Computed values

## BeMg2O11Ta6 (P3m1), temperature: 300
Boltzmann equation in PET-MAD, on a structure that the potential relaxed and DFT didn't results
wave-like tunneling fraction of κL at 300 K from the Boltzmann transport equation with a machine learning potential: 3.47 %
four-phonon scattering fraction for heat-carrying phonons at 300 K (BTE, MLIP): 2.2 %
MFP below which phonons contribute 50% of κ_lat at 300 K (ML potential, BTE): 34.3 nm
κL along a at 300 K (MLIP, BTE): 6.03 W/m-K
MLIP-BTE κl ∥ b at 300 K: 6.03 W/m-K
c-axis lattice thermal conductivity at 300 K from the Boltzmann transport equation with a machine-learned potential: 4.82 W/m-K

## MgCO3 (R-3c), temperature: 300
Boltzmann equation in PET-OMat, on a structure that the potential relaxed and DFT didn't results
wave-like tunneling fraction of κL at 300 K from the Boltzmann transport equation with a machine learning potential: 2.74 %
four-phonon scattering fraction for heat-carrying phonons at 300 K (BTE, MLIP): 12.9 %
MFP below which phonons contribute 50% of κ_lat at 300 K (ML potential, BTE): 17.9 nm
κL along a at 300 K (MLIP, BTE): 14.72 W/m-K
MLIP-BTE κl ∥ b at 300 K: 14.72 W/m-K
c-axis lattice thermal conductivity at 300 K from the Boltzmann transport equation with a machine-learned potential: 14.86 W/m-K
expt.: thermal conductivity 5.83 W/(m K) (magnesite), thermal conductivity 5.84 W/(m K) (magnesite, 293 K)

## CCaO3 (R-3c), temperature: 300
Boltzmann equation in PET-MAD, on a structure that the potential relaxed and DFT didn't results
wave-like tunneling fraction of κL at 300 K from the Boltzmann transport equation with a machine learning potential: 14.51 %
four-phonon scattering fraction for heat-carrying phonons at 300 K (BTE, MLIP): 30.1 %
MFP below which phonons contribute 50% of κ_lat at 300 K (ML potential, BTE): 6.7 nm
κL along a at 300 K (MLIP, BTE): 3.46 W/m-K
MLIP-BTE κl ∥ b at 300 K: 3.46 W/m-K
c-axis lattice thermal conductivity at 300 K from the Boltzmann transport equation with a machine-learned potential: 3.74 W/m-K
expt.: thermal conductivity 3.5 W/(m K) (calcite, in the basal plane, 273 K), thermal conductivity 5.4 W/(m K) (calcite, along c, 300 K)